Simulation summary

Formula & Space group & Theory & Result \\
\hline
ZrNb2WO4(AsO4)4 & I4 & r2SCAN+rVV10 & unit cell volume (56 atoms) 690.5 Å³; volume per atom 12.33 Å³ \\
Sn4Bi & R-3m & r2SCAN+rVV10 & unit cell volume (hexagonal axes, Z = 3) 417.0 Å³; volume per atom 27.80 Å³ \\
MoCuZn & P4mm & PET-OMAD-S (machine-learned potential) & unit cell volume 80.45 Å³; number of formula units Z 2 \\
RaTiS3 & P63/mmc & r2SCAN+rVV10 & unit cell volume 237.1 Å³; number of atoms in the cell 10; volume per atom 23.71 Å³ \\
Ga2AsN & P-4m2 & PET-OMat-S (machine-learned potential) & unit cell volume 68.52 Å³; number of formula units Z 1 \\
Sr3CaS2Cl4 & Pm & rVV10 & unit cell volume (10 atoms) 286.2 Å³ \\
V2O3 & C2/c & r2SCAN+U+rVV10 & unit cell volume (20 atoms) 201.8 Å³ \\
ZrNiZnSi2 & I-4m2 & TM & unit cell volume 141.5 Å³; number of formula units Z 2 \\
HfAu4Ag & C2/m & hybrid DFT (HSE06) & unit cell volume 218.3 Å³; number of formula units Z 2 \\
Fe3PbGe2 & P-6m2 & BEEF-vdW & unit cell volume 102.8 Å³; number of atoms in the cell 6 \\
thiogallate-type CdAl2Se4 & - & DFT-PBEsol & unit cell volume 354.1 Å³; number of formula units Z 2 \\
KInH2O2 & Amm2 & rev-vdW-DF2 & unit cell volume 182.0 Å³; number of formula units Z 2; volume per atom 15.16 Å³ \\
zinc-blende MgTe & - & AFQMC & unit cell volume (Z = 4) 266.9 Å³; volume per atom 33.37 Å³ \\
YAlSi & P4/nmm & N12 & unit cell volume 112.2 Å³; number of atoms in the cell 6 \\
Ca16Al24Cr3MoO64 & I-4 & DFT (r2SCAN) & unit cell volume (Z = 2) 3210 Å³ \\
Ti4PN2 & Cmcm & DFT (r2SCAN) & unit cell volume (Z = 4) 330.7 Å³ \\
MgCdZnSe3 & P3m1 & MACE-MPA-0+D3(BJ) (machine-learned potential) & unit cell volume 155.2 Å³; number of formula units Z 1 \\
ScLuAl2Se6 & P21/c & SevenNet-0 (machine-learned potential) & unit cell volume (20 atoms) 473.7 Å³ \\
Mg3NbO4 & Cmmm & DFT-PBEsol & unit cell volume (16 atoms) 156.4 Å³ \\
Mo4Pd & Fmmm & DFT (r2SCAN) & unit cell volume (Z = 4) 308.6 Å³; volume per atom 15.43 Å³ \\
Cs2RbMg3H9 & R-3m & DFT (r2SCAN) & unit cell volume (hexagonal axes) 725.4 Å³; number of formula units Z 3; volume per atom 16.12 Å³ \\
A15 V3Pd & - & hybrid DFT (HSE06) & unit cell volume 107.7 Å³; number of formula units Z 2 \\
chalcopyrite MgSiAs2 & - & DFT (LDA) & unit cell volume 366.7 Å³; number of formula units Z 4 \\
UIrSi & Pnma & DFT (r2SCAN) & unit cell volume 220.1 Å³; number of formula units Z 4 \\
MgCdZn2O4 & Amm2 & DFT (r2SCAN) & unit cell volume (16 atoms) 214.6 Å³ \\
Ta4Zr2C3 & P31m & AM05 & unit cell volume 129.8 Å³; number of formula units Z 1; volume per atom 14.42 Å³ \\
Ti2PtPdGa2 & P-6m2 & PET-OMAD-S (machine-learned potential) & unit cell volume 89.09 Å³; number of atoms in the cell 6 \\
TiAl & Cmcm & DFT (r2SCAN) & unit cell volume 130.7 Å³; number of atoms in the cell 8; volume per atom 16.34 Å³ \\
RuIr & P-6m2 & CHGNet 0.3.0 (machine-learned potential) & unit cell volume 28.41 Å³; number of formula units Z 1 \\
MgLa2TiO6 & R-3 & SevenNet-l3i5 (machine-learned potential) & unit cell volume (hexagonal axes) 372.9 Å³; number of formula units Z 3 \\
NaCl-type SnTe & - & DFT (r2SCAN) & unit cell volume 258.6 Å³; number of formula units Z 4 \\
Ta2Nb3Hg & Cmmm & DFT-PBEsol & unit cell volume (Z = 2) 213.5 Å³ \\